Simulation summary

* ordered HfZr₀.₅Ti₀.₅N (space group Amm2), (010) surface, 7.5 Å film: MS-PBEl density of states within about 0.2 eV of the Fermi level 0.766 states/eV per atom
* ordered Hf₀.₅Zr₀.₅Ag (space group P4mm), (110) surface, 9.7 Å film: DFT (PBEsol) density of states within about 0.2 eV of the Fermi level 0.740 states/eV per atom
* Rb₃CrSe₄ (space group I-43m): DFT-LDA density of states within about 0.2 eV of the Fermi level 0.515 states/eV per atom, spin polarisation near the Fermi level 99.34 %, largest spin moment on one atom 1.007 μB
* TiV₂Cr (space group P4/mmm): MS0 density of states within about 0.2 eV of the Fermi level 1.403 states/eV per atom, mean Fermi velocity 2.995 10⁵ m/s
* MgRhZn (space group Amm2): DFT (PBEsol) density of states within about 0.2 eV of the Fermi level 0.256 states/eV per atom, shear modulus (Hill average) 57.81 GPa, Young's modulus (Hill average) 149.8 GPa, Poisson's ratio (Hill average) 0.296, longitudinal speed of sound in a polycrystal 5.196 km/s, transverse speed of sound in a polycrystal 2.798 km/s
* VNb3 (space group Fm-3m), on the lattice of TiNb3: vdW-DF-cx density of states within about 0.2 eV of the Fermi level 1.642 states/eV per atom, mean Fermi velocity 4.301 10⁵ m/s
* La₃Pd₂Sn₄ (space group C2/m), (010) surface, 4.7 Å film: vdW-DF-cx density of states within about 0.2 eV of the Fermi level 0.565 states/eV per atom
* V4Mo3 (space group I4/mmm): N12 density of states within about 0.2 eV of the Fermi level 0.959 states/eV per atom
* Zn₃CoN (space group P4/mmm): DFT-LDA density of states within about 0.2 eV of the Fermi level 0.452 states/eV per atom, spin polarisation near the Fermi level -2.08 %, largest spin moment on one atom 0.419 μB
* Ti3FeRh2 (space group P4/mmm), (110) surface, 4.1 Å film: HISS (remark: doubtful) density of states within about 0.2 eV of the Fermi level 0.566 states/eV per atom
* Au₅Ag (space group P-62m): TM density of states within about 0.2 eV of the Fermi level 0.299 states/eV per atom
* Co₂AlSn₂ (space group P-3m1), +1% biaxial strain in the (10-10) plane: r2SCAN meta-GGA density of states within about 0.2 eV of the Fermi level 0.335 states/eV per atom, energy relative to the unstrained cell 2.457 meV/atom, mean in-plane stress, positive in tension 2.488 GPa
* Ir2Ni (space group Cmcm): BLYP density of states within about 0.2 eV of the Fermi level 1.184 states/eV per atom
* Zn4NiAuGa2 (space group P4/mmm), on the lattice of Zn4NiCuGa2: DFT (PBEsol) density of states within about 0.2 eV of the Fermi level 0.343 states/eV per atom
* scandium monosulfide (ScS) (space group P6₃/mmc), (10-10) surface, 6.1 Å film: SCAN+rVV10 density of states within about 0.2 eV of the Fermi level 0.507 states/eV per atom
* Cu₂HgGeS₂Te₂ (space group Fmm2): optB88-vdW density of states within about 0.2 eV of the Fermi level 0.116 states/eV per atom
* GaGe (space group P4/nmm), on the lattice of SnGe: HSE06 hybrid DFT (remark: doubtful) density of states within about 0.2 eV of the Fermi level 0.422 states/eV per atom, mean Fermi velocity 10.81 10⁵ m/s
* TaAl₆, thin (101)-oriented layer, about 8 Å thick ({771} on the underlying cubic axes), with In for the outermost Al: DFT (PBEsol) density of states within about 0.2 eV of the Fermi level 0.536 states/eV per atom
* Cr2FeGaN (space group P4/mmm), +2.4% biaxial strain in the (001) plane, other dimensions held: r2SCAN meta-GGA density of states within about 0.2 eV of the Fermi level 0.680 states/eV per atom, spin polarisation near the Fermi level 33.50 %, largest spin moment on one atom 2.743 μB, orbital moment of the most magnetic element 0.073 μB, energy relative to the unstrained cell 22.87 meV/atom, mean in-plane stress, positive in tension 5.271 GPa
* Hf3TiPt6 (space group Amm2), +1% biaxial strain in the (001) plane: DFT (PBEsol) density of states within about 0.2 eV of the Fermi level 0.499 states/eV per atom, energy relative to the unstrained cell 3.640 meV/atom, mean in-plane stress, positive in tension 3.573 GPa
* trimanganese silicide (Mn₃Si) (space group Fm-3m), -3.6% uniaxial strain along [001], other dimensions held: AM05 density of states within about 0.2 eV of the Fermi level 1.145 states/eV per atom, mean Fermi velocity 1.750 10⁵ m/s, spin polarisation near the Fermi level 53.83 %, largest spin moment on one atom 1.778 μB, energy relative to the unstrained cell 15.33 meV/atom, uniaxial stress, positive in tension -12.67 GPa [experiment: unstrained Mn3Si (DO3, Fm-3m): ordered moment = 0.19 μB (for Mn, A,C site)]
* Y₃CdAl₃Ge₂ (space group P-62m): r2SCAN+SOC density of states within about 0.2 eV of the Fermi level 0.336 states/eV per atom
* Ba₂IrO₄ (space group I4/mmm), +2.4% shear strain between [100] and [001]: HSE06 hybrid DFT density of states within about 0.2 eV of the Fermi level 0.394 states/eV per atom, energy relative to the unstrained cell 1.220 meV/atom, shear stress 1.099 GPa
* AuPbBi (space group P3m1), +2% biaxial strain in the (0001) plane: r2SCAN meta-GGA density of states within about 0.2 eV of the Fermi level 0.374 states/eV per atom, mean Fermi velocity 7.966 10⁵ m/s, mean in-plane stress, positive in tension 0.561 GPa